At the r2SCAN+U level, monoclinic manganese tetrafluoride (No. 5) (remark: the magnetic order is undecided) shows a total spin moment of 3.0 μB/formula unit.

According to PBE, orthorhombic HfTi2N3Br3 (No. 59) has a total magnetic moment of 0.00 μB per formula unit.

According to r2SCAN, orthorhombic intermetallic Ba3Ga8 (No. 71) has a net moment per formula unit of 0.00 μB.

At the r2SCAN+rVV10 level, PdTeBr2 (P-1) shows a total magnetic moment of 0.00 μB/formula unit.

According to r2SCAN+rVV10, triclinic Bi2AlSe2BrCl4 (No. 2) has a magnetic moment of 0.00 μB/formula unit.

At the r2SCAN level, FeAs3 (P21/c) shows a total magnetic moment of 0.00 μB/formula unit.

According to r2SCAN, triclinic Rb4KBaMg8Ga8(NO)F48·2H2O (No. 1) has a magnetic moment of 0.00 μB/formula unit.

At the r2SCAN level, B2 MnRh (remark: the magnetic order is undecided) shows a total spin moment per formula unit of 0.00 μB.

According to r2SCAN, tetragonal scandium manganese rhodium boride Sc2MnRh5B2 (No. 127) (remark: the magnetic order is undecided) has a magnetic moment of 4.23 μB/formula unit.

At the r2SCAN+rVV10 level, Li3BaP2 (C2/m) shows a net moment per formula unit of 0.00 μB.

According to r2SCAN+U, hexagonal yttrium vanadium oxide YVO3 (No. 186) (remark: the magnetic order is undecided) has a magnetic moment of 0.00 μB per formula unit.

According to r2SCAN+U, triclinic iron titanium oxide Fe9Ti7O24 (No. 1) (remark: the magnetic order is undecided) has a net magnetic moment of 28.0 μB/formula unit.

According to PBEsol, tetragonal intermetallic Ni5Mn3 (No. 139) (remark: another spin order may be lower) has a magnetic moment per formula unit of 13.09 μB.

At the r2SCAN+rVV10 level, trigonal ZnAlS2Br (No. 156) shows a net magnetic moment of 0.00 μB per formula unit.

At the r2SCAN level, rhombohedral rubidium neptunium ruthenium oxide Rb2Np3RuO12 (No. 166) shows a total moment μ_tot of 3.00 μB per formula unit.

At the revPBE level, BaFeF4 (Cmc21) (remark: in its own antiferromagnetic order) shows a total spin moment per formula unit of 0.00 μB.

According to r2SCAN+rVV10, Mg(OH)Br (Pnma) has a total magnetic moment per formula unit of 0.00 μB.

According to PBE, rhombohedral Cr4S3Se3 (No. 146) has a net magnetic moment of 0.00 μB per formula unit.

According to r2SCAN+U, tetragonal lanthanum dititanate (No. 139) has a magnetic moment per formula unit of 0.00 μB.

At the r2SCAN level, orthorhombic cesium copper manganese oxide Cs2Cu3MnO4 (No. 72) (remark: another spin order may be lower) shows a total magnetic moment of 6.0 μB per formula unit.

At the r2SCAN+rVV10 level, Rb2Na (P63/mmc) shows a net moment per formula unit of 0.00 μB.

At the r2SCAN level, BaAu2H4 (P-3m1) shows a net magnetic moment of 0.00 μB/formula unit.

According to r2SCAN, rhombohedral GeCr2VS6 (No. 146) (remark: other calculations of this phase find no net moment) has a total magnetic moment of 7.47 μB/formula unit.

According to r2SCAN, hexagonal intermetallic GdPdTl (No. 189) has a magnetic moment per formula unit of 7.46 μB.